VTi2Si2C5 (P3m1); DFT (r2SCAN); conventional cell volume (10 atoms) 116.8 Å³
CdSn2O3 (Cm); DFT-PBE; cell volume V (24 atoms) 448.5 Å³; volume per atom 18.69 Å³